Formula; Symmetry; Method; Result
C13H17NOS; P-1; r2SCAN+rVV10; "electron density of states mass 5.4 m_e; effective density of conduction states at 300 K 3.1e+20 per cm³; distance to the next conduction band 0.00 eV; hole mass 8.3 m_e; hole density of states mass 6.2 m_e; effective density of valence states at 300 K 3.8e+20 per cm³"
TlHg2InCl4; P1; r2SCAN+rVV10; "electron density of states mass 1.5 m_e; effective density of conduction states at 300 K 4.6e+19 per cm³; distance to the next conduction band 0.79 eV; hole mass 0.57 m_e; hole density of states mass 0.87 m_e; effective density of valence states at 300 K 2e+19 per cm³"
Na₂CaUS₄; I4̄m2, #119; r2SCAN; "electron density of states mass 5.3 m_e; effective density of conduction states at 300 K 3.1e+20 per cm³; distance to the next conduction band of its spin 0.06 eV; hole mass 4.8 m_e; hole density of states mass 5.8 m_e; effective density of valence states at 300 K 3.5e+20 per cm³"
C22H42Cl4N4Pd; C2/m; r2SCAN+rVV10; "electron density of states mass 19 m_e; effective density of conduction states at 300 K 2e+21 per cm³; distance to the next conduction band 1.82 eV; hole density of states mass 27 m_e; effective density of valence states at 300 K 3.5e+21 per cm³; distance to the next valence band 0.00 eV"
PaNbVO6; P-31c; r2SCAN+U; "electron density of states mass 9.7 m_e; effective density of conduction states at 300 K 7.6e+20 per cm³; distance to the next conduction band of its spin 0.02 eV; hole mass 32 m_e; hole density of states mass 19 m_e; effective density of valence states at 300 K 2e+21 per cm³"
C30H22N8O2; P-1; r2SCAN+rVV10; "electron density of states mass 6.2 m_e; effective density of conduction states at 300 K 3.8e+20 per cm³; distance to the next conduction band 0.98 eV; hole mass 4.3 m_e; hole density of states mass 4.0 m_e; effective density of valence states at 300 K 2e+20 per cm³"
Tl₃CuZn₂F₉; C2/m, #12; r2SCAN; "electron density of states mass 3.8 m_e; effective density of conduction states at 300 K 1.8e+20 per cm³; distance to the next conduction band of its spin 3.03 eV; distance to the conduction bottom of the other spin 2.96 eV; hole mass 3.9 m_e; hole density of states mass 2.7 m_e"
K₄CaBr₆; R3̄c, #167; r2SCAN+rVV10; "electron density of states mass 0.38 m_e; effective density of conduction states at 300 K 5.9e+18 per cm³; distance to the next conduction band 0.96 eV; hole mass 7.4 m_e; hole density of states mass 15 m_e; effective density of valence states at 300 K 1.4e+21 per cm³"